DFT results

* half-Heusler ScAuSn, gold interstitial (Auᵢ): DD-RSH-CAM transition level above valence band (0/-1) 0.03 eV, transition level below conduction band (0/-1) 0.09 eV
* alpha-gallium(III) nitride, defect pair of cadmium substituting for gallium and a vacancy on the nitrogen sublattice (CdGa–VN): HSE06 transition level above valence band (+2/0) 0.62 eV, transition level below conduction band (+2/0) 2.57 eV
* tetragonal germania, fluorine substituting for oxygen (FO): DD-RSH-CAM (remark: further charges may be stable) transition level above valence band (+1/0) 5.18 eV, transition level below conduction band (+1/0) 0.02 eV
* LaSb₃Te₆ (#11), fluorine substituting for tellurium (FTe), 2e site (0.6, 0.25, 0.92): r2SCAN+rVV10 with HSE06 band edges transition level above valence band (+1/0) 0.39 eV, transition level below conduction band (+1/0) 0.44 eV, transition level above valence band (0/-1) 0.40 eV, transition level below conduction band (0/-1) 0.44 eV
* ordered PbZr₀.₅Ti₀.₅O₃ (#160), thallium substituting for lead (TlPb), Wyck. 3a, frac. coords. 0 0 0: DD-RSH-CAM transition level above valence band (+1/-1) 1.10 eV, transition level below conduction band (+1/-1) 3.25 eV
* Ag₂BiSbSe₄ (#74), nitrogen substituting for selenium (NSe), Wyck. 8h, x/a = 0, y/b = 0.0, z/c = 0.25: DD-RSH-CAM transition level above valence band (0/-1) 0.00 eV, transition level below conduction band (0/-1) 0.62 eV
* Ruddlesden–Popper Sr₃Ti₂O₇, strontium interstitial (Srᵢ): HSE06 (remark: further charges may be stable) transition level above valence band (+2/+1) 3.46 eV, transition level below conduction band (+2/+1) 0.00 eV, transition level above valence band (+1/0) 3.46 eV, transition level below conduction band (+1/0) 0.00 eV
* beta-GeS2 (P21/c), P on S's site, site 4e at 0.07 0.17 0.6: r2SCAN+rVV10 with HSE06 band edges transition level above valence band (+1/0) 1.32 eV, transition level below conduction band (+1/0) 2.14 eV, transition level above valence band (0/-1) 1.94 eV, transition level below conduction band (0/-1) 1.53 eV
* monoclinic gallium sesquisulfide, sulfur on the gallium site (SGa), Wyck. 4a, frac. coords. 0 0.07 0: HSE06 transition level above valence band (+3/+2) 0.09 eV, transition level below conduction band (+3/+2) 2.85 eV, transition level above valence band (0/-1) 0.97 eV, transition level below conduction band (0/-1) 1.98 eV, transition level above valence band (-1/-3) 2.11 eV, transition level below conduction band (-1/-3) 0.83 eV
* zinc-blende ZnSe (#216), bromine substituting for selenium (BrSe): r2SCAN with HSE06 band edges transition level above valence band (+1/0) 2.40 eV, transition level below conduction band (+1/0) 0.02 eV
* diamond cubic Si (Fd-3m), interstitial C next to interstitial F: HSE06 (remark: at or just beyond a band edge in HSE06) transition level above valence band (+2/0) -0.06 eV, transition level below conduction band (+2/0) 1.20 eV
* BaSi₇N₁₀ (#7), vacancy on the nitrogen sublattice (VN), Wyck. 2a, frac. coords. 0.22 0.16 0.34: DD-RSH-CAM (remark: further charges may be stable) transition level above valence band (-1/-2) 5.54 eV, transition level below conduction band (-1/-2) 0.77 eV, transition level above valence band (-2/-3) 5.56 eV, transition level below conduction band (-2/-3) 0.75 eV